crystal, space group, method, result
HZO, R-3m, DFT-PBEsol, "unit cell volume (hexagonal axes, 18 atoms) 193.4 Å³"
rhombohedral CaMg2Co9, R-3m, DFT-r2SCAN, "cell volume (hexagonal axes, Z = 3) 488.2 Å³"
tetragonal Hf2Nb4Ge6Sb5Te, P4mm, DFT-r2SCAN, unit cell volume (Z = 1) 355.7 Å³
trigonal Ta2TiSi2C5, P3m1, DFT-PBEsol, cell volume V (Z = 1) 122.5 Å³
4H-ZnS, P63mc, DFT-HSE06, volume of the conventional unit cell (8 atoms) 159.8 Å³
Mg2ZrCu, I4/mmm, DFT-r2SCAN, volume of the conventional unit cell (16 atoms) 306.4 Å³; volume per atom 19.15 Å³
monoclinic Hg2CdTeSeS, Cc, r2SCAN+rVV10, unit cell volume 705.4 Å³; number of formula units Z 4; volume per atom 29.39 Å³
rhombohedral magnesium titanate, R3m, MACE-MPA-0 (machine-learned potential), "cell volume (hexagonal axes, Z = 3) 182.1 Å³"
CdGaSbS, R3m, HISS+SOC, unit cell volume (hexagonal axes) 320.9 Å³; number of atoms in the cell 12
HfGa3, Fmmm, BEEF-vdW, unit cell volume (Z = 4) 277.9 Å³; volume per atom 17.37 Å³
Ta4Pd3Au, Pm, DFT-r2SCAN, volume of the conventional unit cell (8 atoms) 134.3 Å³
monoclinic La2Y5Hf6N15, Cm, DFT-r2SCAN, cell volume V 775.0 Å³; number of atoms in the cell 56